First-principles data

* MoBiF6 (R-3): HSE06 R at 589 nm 6.180 %, index of refraction n for 589 nm light 1.662, k at 589 nm 0.000, index of refraction n for 193 nm light 1.870, k at 193 nm 0.019
* GaPtMg (I4mm): SCAN+rVV10 R at 589 nm 46.59 %, index of refraction n for 589 nm light 2.988, k at 589 nm 2.544, index of refraction n for 193 nm light 1.494, k at 193 nm 2.210
* CuAu-type copper indium sulfide, ε_[110] = +0.5%, uniaxial: r²SCAN0 R at 589 nm 23.29 %, index of refraction n for 589 nm light 2.864, k at 589 nm 0.041, index of refraction n for 193 nm light 2.959, k at 193 nm 1.328 [measured: unstrained CuInS2 (chalcopyrite, I-42d): refractive index 2.6]
* GaNiMo$_{4}$C$_{2}$ (P$\bar{6}$m2): r2SCAN R at 589 nm 56.96 %, index of refraction n for 589 nm light 3.663, index of refraction n for 193 nm light 2.038, k at 193 nm 2.319
* Ni$_{2}$VSi (P2$_{1}$/m), at p = 10 GPa: r2SCAN R at 589 nm 57.31 %, index of refraction n for 589 nm light 3.615, k at 589 nm 3.546, index of refraction n for 193 nm light 1.817, k at 193 nm 1.993
* Au2Cu (Fmmm), I4/mmm order: PBEsol (remark: doubtful: two programs disagree under PBEsol) R at 589 nm 63.44 %, index of refraction n for 589 nm light 1.390, index of refraction n for 193 nm light 1.475
* tantalum diarsenide (TaAs$_{2}$) (C2/m): r2SCAN R at 589 nm 47.08 %, index of refraction n for 589 nm light 4.681, k at 589 nm 1.763, index of refraction n for 193 nm light 1.794, k at 193 nm 2.833